Calculated properties

DFT-r2SCAN run on Sc2AuGa3 intermetallic in Pmm2 finished: total magnetic moment = 0.21 μB/formula unit
AM05 run on rubidium molybdenum bromide (RbMoBr6) in R-3m finished: total magnetic moment = 0.99 μB/formula unit
DFT-r2SCAN run on nickel oxide (Ni6O7) in R-3 (remark: the magnetic order is undecided) finished: total magnetic moment = 2.00 μB/formula unit
r²SCAN+rVV10 run on cesium sodium phosphide (CsNa2P) in Fm-3m finished: total magnetic moment = 0.00 μB/formula unit
r²SCAN+rVV10 run on TlCaCl3 in Cmcm finished: total magnetic moment = 0.00 μB/formula unit
r²SCAN+rVV10 run on BaGe2N5Nb in P212121 finished: total magnetic moment = 0.00 μB/formula unit
PW91 run on L11 CuNi in R-3m finished: total magnetic moment = 0.00 μB/formula unit
DFT-r2SCAN run on CaMgHf2N4 in R-3m finished: total magnetic moment = 0.00 μB/formula unit
DFT-r2SCAN run on copper manganese chromium selenide (CuMn2Cr2Se6) in R-3 finished: total magnetic moment = 15.00 μB/formula unit
r²SCAN+rVV10 run on chromium tin sulfide (Cr2Sn2S5) in Cmcm finished: total magnetic moment = 6.07 μB/formula unit
DFT-r2SCAN run on Nb4MoMn5 in P4/mmm finished: total magnetic moment = 3.25 μB/formula unit
r²SCAN+U+rVV10 run on rubidium manganese iron chloride (RbMnFeCl6) in F-43m finished: total magnetic moment = 0.00 μB/formula unit
DFT-r2SCAN run on CaNO2Ta in Pmc21 finished: total magnetic moment = 0.00 μB/formula unit
DFT (LDA) run on CrAl intermetallic in Pm-3m finished: total magnetic moment = 0.00 μB/formula unit
r²SCAN+rVV10 run on C12H10CoN4O6V2 in P-1 finished: total magnetic moment = 0.00 μB/formula unit
r²SCAN+rVV10 run on Ba2AlSe3 in C2/m finished: total magnetic moment = 0.00 μB/formula unit